First-principles data

Na2LiAgCl4 [Imma] by r²SCAN => r2SCAN gap without the coupling 3.66 eV
K2TlRhCl6 [R-3] by r²SCAN => r2SCAN gap without the coupling 1.81 eV